Simulation summary

1. Ca2NiSn2 (No. 12): r2SCAN meta-GGA C11 90.1 GPa, C12 30.8 GPa, C13 35.1 GPa, C22 108 GPa, C23 40.5 GPa, C33 96.6 GPa
2. BaF5In (No. 71): r2SCAN meta-GGA C44 4.5 GPa, C55 2.9 GPa, C66 28.7 GPa
3. MnS6Ti2 (No. 12): r²SCAN+rVV10 C44 32.0 GPa, C55 36.5 GPa, C66 22.8 GPa, C15 16.3 GPa, C25 8.7 GPa, C35 31.3 GPa
4. In5ZnZr6 (No. 65): r2SCAN meta-GGA C44 85.0 GPa, C55 85.6 GPa, C66 47.7 GPa
5. C8H8N6NiS2 (P21/c): r²SCAN+rVV10 C11 38.8 GPa, C12 7.4 GPa, C13 6.1 GPa, C22 44.7 GPa, C23 9.1 GPa, C33 23.3 GPa
6. AlPd2Sr (No. 194): r2SCAN meta-GGA C11 122 GPa, C12 55.5 GPa, C13 36.0 GPa, C33 75.3 GPa, C44 20.9 GPa
7. RhSbSe (No. 198): r2SCAN meta-GGA C11 249 GPa, C12 59.4 GPa, C44 64.4 GPa
8. Co2Si4Zr3 (No. 12): r2SCAN meta-GGA C44 106 GPa, C55 90.8 GPa, C66 130 GPa, C15 -2.2 GPa, C25 11.3 GPa, C35 -21.2 GPa
9. HfTa2P (Cmcm): r2SCAN meta-GGA C11 313 GPa, C12 131 GPa, C13 142 GPa, C22 317 GPa, C23 133 GPa, C33 340 GPa
10. La2Pd2Ga3 (C2/m): r2SCAN meta-GGA C11 110 GPa, C12 76.3 GPa, C13 58.5 GPa, C22 146 GPa, C23 74.0 GPa, C33 108 GPa
11. Ca2Se4SnSr (No. 10): r²SCAN+rVV10 C44 42.7 GPa, C55 42.7 GPa, C66 31.3 GPa, C15 -14.0 GPa, C25 13.4 GPa, C35 0.7 GPa
12. C10H6BrNO2 (No. 2): r²SCAN+rVV10 C45 -4.7 GPa, C46 -3.2 GPa, C56 3.1 GPa
13. Ca2CuGa (No. 11): r2SCAN meta-GGA C44 22.7 GPa, C55 15.8 GPa, C66 16.4 GPa, C15 7.5 GPa, C25 -2.1 GPa, C35 -8.1 GPa
14. AgMn(PO4)2 (P-1): r²SCAN+U C45 12.9 GPa, C46 10.9 GPa, C56 22.1 GPa
15. In3Sc5Zn (No. 193): r2SCAN meta-GGA C11 156 GPa, C12 42.9 GPa, C13 36.4 GPa, C33 116 GPa, C44 43.1 GPa
16. CoPS (No. 31): r2SCAN meta-GGA C11 298 GPa, C12 116 GPa, C13 45.1 GPa, C22 298 GPa, C23 51.9 GPa, C33 404 GPa
17. EuO2Rb (No. 166): r2SCAN meta-GGA C11 168 GPa, C12 53.4 GPa, C13 35.5 GPa, C33 129 GPa, C44 28.4 GPa, C14 2.2 GPa
18. Rh4IrZn (Pmmm): r2SCAN meta-GGA C11 474 GPa, C12 190 GPa, C13 135 GPa, C22 394 GPa, C23 207 GPa, C33 434 GPa
19. IrLaPdSn2 (No. 11): r2SCAN meta-GGA C44 12.0 GPa, C55 21.3 GPa, C66 11.4 GPa, C15 10.0 GPa, C25 -6.1 GPa, C35 -7.3 GPa
20. La2MgAl (P4/mmm): r2SCAN meta-GGA C11 53.1 GPa, C12 32.6 GPa, C13 34.5 GPa, C33 49.4 GPa, C44 38.7 GPa, C66 37.8 GPa
21. As3Ba8P2 (No. 10): r²SCAN+rVV10 C44 15.3 GPa, C55 16.1 GPa, C66 7.2 GPa, C15 -3.4 GPa, C25 4.6 GPa, C35 1.4 GPa
22. AlCaGa2 (No. 62): r2SCAN meta-GGA C11 106 GPa, C12 30.7 GPa, C13 34.2 GPa, C22 120 GPa, C23 24.0 GPa, C33 133 GPa
23. C15H10N4 (No. 2): r²SCAN+rVV10 C45 -0.4 GPa, C46 0.3 GPa, C56 1.4 GPa
24. CoCuSc2 (No. 123): r2SCAN meta-GGA C11 169 GPa, C12 53.7 GPa, C13 62.2 GPa, C33 153 GPa, C44 53.5 GPa, C66 45.7 GPa